{"formula": "MgTe2Zn", "sg": "P3m1", "xc": "MACE-MPA-0 (machine-learned potential)", "conventional cell volume [Å³]": 129.3, "number of formula units Z": 1, "volume per atom [Å³]": 32.31}
{"formula": "PdTaF6", "sg": "Fm-3m", "xc": "SOGGA", "unit cell volume (32 atoms) [Å³]": 616.3}
{"formula": "Sn2GeSi", "sg": "R3m", "xc": "PBEsol", "volume of the conventional unit cell (hexagonal axes) [Å³]": 348.5, "number of atoms in the cell": 12}
{"formula": "CoMgO3Pd", "sg": "C2/m", "xc": "r²SCAN+U", "volume of the conventional unit cell [Å³]": 267.4, "number of formula units Z": 4, "volume per atom [Å³]": 11.14}
{"formula": "Ba4Zn2N2AsP", "sg": "Pm", "xc": "MACE-MPA-0+D3(BJ) (machine-learned potential)", "cell volume V (10 atoms) [Å³]": 247.7}
{"formula": "Ga2LiNaSe4", "sg": "C2221", "xc": "PBEsol", "conventional cell volume (32 atoms) [Å³]": 814.9, "volume per atom [Å³]": 25.47}
{"formula": "Al3N2P", "sg": "P3m1", "xc": "LDA", "cell volume V [Å³]": 77.53, "number of atoms in the cell": 6}
{"formula": "Ag9Au2Sb", "sg": "P4/mmm", "xc": "r2SCAN", "unit cell volume (Z = 1) [Å³]": 215.8}
{"formula": "cuprous iodide (CuI)", "sg": "Cmme", "xc": "r²SCAN+D3(BJ)", "cell volume V [Å³]": 240.0, "number of formula units Z": 4, "volume per atom [Å³]": 30.00}
{"formula": "CsBC2F8", "sg": "P21/m", "xc": "HSE06", "volume of the conventional unit cell (24 atoms) [Å³]": 376.9, "volume per atom [Å³]": 15.71}
{"formula": "IrTi", "sg": "Pm-3m", "xc": "r2SCAN", "conventional cell volume [Å³]": 29.88, "number of formula units Z": 1}
{"formula": "ZrPb2S5Se", "sg": "P3m1", "xc": "r²SCAN+rVV10", "unit cell volume [Å³]": 220.5, "number of atoms in the cell": 9}
{"formula": "YLuAgO2", "sg": "I4mm", "xc": "PBEsol", "unit cell volume (10 atoms) [Å³]": 171.1}
{"formula": "LiPtIn2", "sg": "Fm-3m", "xc": "PBE", "cell volume V [Å³]": 293.4, "number of formula units Z": 4}
{"formula": "bismuth oxide fluoride (BiOF)", "sg": "R-3m", "xc": "PBEsol", "conventional cell volume (hexagonal axes, 18 atoms) [Å³]": 274.8, "volume per atom [Å³]": 15.26}
{"formula": "MgPb3S3Se", "sg": "R3m", "xc": "PET-MAD-S 1.6 (machine-learned potential)", "unit-cell volume (hexagonal axes) [Å³]": 601.0, "number of atoms in the cell": 24}
{"formula": "CaPPt", "sg": "I41md", "xc": "HSE06", "unit cell volume [Å³]": 234.2, "number of atoms in the cell": 12, "volume per atom [Å³]": 19.52}
{"formula": "AsBrCd2", "sg": "P3m1", "xc": "LDA", "cell volume V (Z = 1) [Å³]": 115.4, "volume per atom [Å³]": 28.84}
{"formula": "chromium(III) oxide chloride (CrOCl)", "sg": "Pmmn", "xc": "rev-vdW-DF2", "unit cell volume (Z = 2) [Å³]": 94.54, "volume per atom [Å³]": 15.76}
{"formula": "rhombohedral BiI3", "sg": "R-3", "xc": "r2SCAN", "unit-cell volume (hexagonal axes) [Å³]": 1115, "number of atoms in the cell": 24}
{"formula": "CuO2Rb3", "sg": "P41212", "xc": "r²SCAN+U", "volume of the conventional unit cell (24 atoms) [Å³]": 560.2}
{"formula": "Ta3AlC2", "sg": "P63/mmc", "xc": "PET-OMAD-S (machine-learned potential)", "volume of the conventional unit cell [Å³]": 156.9, "number of formula units Z": 2}
{"formula": "orthorhombic trichromium dicarbide", "xc": "r2SCAN", "unit cell volume [Å³]": 178.2, "number of formula units Z": 4}
{"formula": "In3AlP2As2", "sg": "Fmm2", "xc": "r²SCANh", "unit cell volume [Å³]": 811.0, "number of atoms in the cell": 32, "volume per atom [Å³]": 25.34}